We ran r²SCAN on a (010) slab of O6 Sr1 V2 (No. 62) (O6 Sr1 V2-terminated, with O6 Sr1 V2 beneath, from the bulk band edges) and found that its conduction band minimum below the vacuum level is 4.09 eV.